Computed values

Compound, Symmetry, Method, Result
S3 Sr4, No. 166, r2SCAN+rVV10, αs (opaque sample) 79 %; visible light transmission (VLT) through a 10 nm film 80 %; width of the energy range where the principal components of Re ε differ in sign 0.00 eV; ⟨ε2^inter⟩ (800–2500 nm) 5.4
hollandite-type RbCr4O8, -, r2SCAN+U, αs (opaque sample) 76 %; visible light transmission (VLT) through a 10 nm film 87 %; width of the energy range where the principal components of Re ε differ in sign 0.00 eV; ⟨ε2^inter⟩ (800–2500 nm) 9.4
Ag1 Ga2 Sc1, No. 62, r2SCAN meta-GGA, αs (opaque sample) 42 %; visible light transmission (VLT) through a 10 nm film 14 %; width of the energy range where the principal components of Re ε differ in sign 0.00 eV; ⟨ε2^inter⟩ (800–2500 nm) 36
Li1 O4 V2, No. 166, r2SCAN+U, αs (opaque sample) 81 %; visible light transmission (VLT) through a 10 nm film 97 %; ⟨ε2^inter⟩ (800–2500 nm) 7.1